Calculated properties

CuInAl3GaS8 (R3m) by DFT-r2SCAN -> heat of formation -1.01 eV/atom